Simulation summary

According to r²SCAN+rVV10 with HSE06 band edges, R-3m GeSb2Te4(0001) on C2/c SrSiO3(10-1) has a VBM of GeSb₂Te₄ relative to SrSiO₃ of 3.50 eV.